According to MACE-MPA-0 (machine-learned potential), ZrNi$_2$Sn in P6$_3$/mmc has a unit cell volume of 128.5 Å³ and a number of atoms in the cell of 8. At the r2SCANh level, Ca23PbW7PoO48 in P-1 shows a unit cell volume of 1038 Å³ and a number of formula units Z of 1. At the DFT-r2SCAN level, CaNi$_2$Ga in R-3m shows a unit cell volume (hexagonal axes, Z = 3) of 214.1 Å³. According to DFT-r2SCAN, manganese metagermanate ilmenite has a unit cell volume (hexagonal axes, 30 atoms) of 312.3 Å³. At the r2SCAN+rVV10 level, AlN (aluminium nitride) shows a unit cell volume (Z = 2) of 41.40 Å³. According to PET-OMAD-S (machine-learned potential), HfSi$_2$N$_4$ in Pm has a unit cell volume (14 atoms) of 171.4 Å³. At the r2SCAN+U level, MnAuF$_3$ in P1 shows a unit cell volume of 1122 Å³ and a number of atoms in the cell of 80. According to DFT-r2SCAN, MgZn$_2$S$_2$Te in Imm2 has a unit cell volume of 282.1 Å³ and a number of formula units Z of 2.